{"compound": "Ag3Mn2Br8", "space_group": "C2/m", "method": "DFT-HSE06", "calculated band gap in one spin channel [eV]": 3.72}
{"compound": "POCl2F", "space_group": "P21/c", "method": "r2SCAN+rVV10", "main component Vzz of the EFG tensor at P [×10²¹ V/m²]": -6.95, "EFG asymmetry (P)": 0.22, "main component Vzz of the EFG tensor at O [×10²¹ V/m²]": 7.19, "EFG asymmetry (O)": 0.10, "absolute value of eQV_zz/h at the oxygen nucleus [MHz]": 4.45, "maximum oxygen nuclear quadrupole resonance (NQR) frequency [MHz]": 1.33}
{"compound": "ScNiRuIn", "space_group": "F-43m", "method": "DFT-r2SCAN", "dip position in the reflection spectrum [nm]": 600, "R_min at the reflectivity dip [%]": 45}
{"compound": "BiNi2SnO6", "space_group": "R3", "method": "DFT-r2SCAN", "V/N [Å³/atom]": 11.6}
{"compound": "ZrO2-TiO2-Bi2O3 glass (33.3 mol% TiO2 and 11.1 mol% Bi2O3, balance ZrO2)", "method": "r2SCAN+rVV10", "remark": "a learned potential made the glass", "harmonic phonon specific heat at 500 K [J/(g K)]": 0.493, "harmonic phonon specific heat at 600 K [J/(g K)]": 0.509}
{"compound": "stannite Cu2ZnSiTe4", "space_group": "I-42m", "system": "under 1.5 GPa", "method": "DFT-HSE06", "softest optical mode frequency at q = 0 (negative if unstable) [cm-1]": 53.54}
{"compound": "CaTi(SO4)3", "space_group": "R3c", "system": "electrons", "method": "HSE06 + spin-orbit coupling", "remark": "The electrons are so heavy that they may hop rather than move in bands, which the calculation assumes", "peak thermoelectric power factor per relaxation time at 300 K [×10¹⁰ W/(m K² s)]": 7.4, "peak thermoelectric power factor per relaxation time at 600 K [×10¹⁰ W/(m K² s)]": 5.9, "peak thermoelectric power factor per relaxation time at 900 K [×10¹⁰ W/(m K² s)]": 5.0}
{"compound": "CoNiGa3", "space_group": "P2/m", "method": "DFT-r2SCAN", "site-projected magnetic moment of Co [μB]": 0.26}
{"compound": "Ca2FeIr4Ge3", "space_group": "P-4m2", "method": "PBEsol+DMFT", "largest local d moment surviving at long times in the paramagnet [μB]": 2.459, "largest instantaneous d-shell magnetic moment [μB]": 2.702}
{"compound": "NbCoRu", "space_group": "P63/mmc", "method": "DFT-r2SCAN", "Re(ε) at 633 nm": 14, "optical dielectric constant (imaginary part, 633 nm)": 40}
{"compound": "Zn2TiO4 (zinc orthotitanate)", "space_group": "Imma", "system": "(110) face, a half layer of Zn termination above ZnTiO4", "method": "DFT-r2SCAN", "isotropic surface stress f (tensile positive) [N/m]": 0.7}
{"compound": "hexagonal MoN(10-10)/tetragonal InGaP2(001) [zincblende (100)] interface", "method": "r2SCAN+rVV10", "shortest interatomic distance across the interface [Å]": 2.23}
{"compound": "Cu2ZnO4", "space_group": "R3m", "method": "DFT-r2SCAN", "vibrational Helmholtz free energy at 50 K [meV per atom]": 62, "vibrational Helmholtz free energy at 100 K [meV per atom]": 61, "vibrational Helmholtz free energy at 200 K [meV per atom]": 53, "vibrational Helmholtz free energy at 298 K [meV per atom]": 37, "vibrational Helmholtz free energy at 600 K [meV per atom]": -48, "vibrational Helmholtz free energy at 1000 K [meV per atom]": -217}
{"compound": "Pb4O(BO3)(PO4)", "space_group": "P21/c", "system": "Pb-site vacancy, Wyckoff position 4e (0.27, 0.51, 0.77), at the chemical potential limit most favorable to the defect", "method": "r2SCAN with HSE06 band edges", "remark": "further charges may be stable", "defect formation energy E^f for a mid-gap Fermi level [eV]": 0.82}
{"compound": "CsF2", "space_group": "I4/mmm", "method": "DFT-r2SCAN", "energy above hull (E_hull) [meV per atom]": 0.0, "cohesive energy Ec [eV/atom]": 2.86, "volumetric mass density [g cm⁻³]": 4.11}
{"compound": "BaMg4Sn3", "space_group": "P4/mmm", "method": "DFT-r2SCAN", "DOS(EF) [per eV per atom]": 0.099}